[r2SCAN with HSE06 band edges] Ca3SbBO3 (P63/mmc, hexagonal), C(Sb) center: transition level ε(+2/+1) measured from the VBM = 0.03 eV, transition level ε(+2/+1) measured down from the CBM = 2.87 eV, transition level ε(+1/0) measured from the VBM = 0.72 eV, transition level ε(+1/0) measured down from the CBM = 2.18 eV, transition level ε(0/-1) measured from the VBM = 1.33 eV, transition level ε(0/-1) measured down from the CBM = 1.57 eV
[r2SCAN with HSE06 band edges] HfTiO4 (P-1), interstitial Ti (remark: further charges may be stable): transition level ε(+1/0) measured from the VBM = 4.27 eV, transition level ε(+1/0) measured down from the CBM = 0.64 eV